Computed values

[HSE12] Pd2ScZn2 in C2/m (remark: without LO-TO splitting): highest zone-center phonon frequency = 229 cm⁻¹
[r2SCAN+rVV10] YAlSe3 in Pm: elastic constant (C46) = -0.9 GPa
[HSE06 + spin-orbit coupling] LaTe3 in Cmcm: undoped Seebeck coefficient (a, 600 K) = -1 μV/K
[hybrid DFT (HSE06)] NaO6SbTe in P321: theoretical least direct gap = 3.46 eV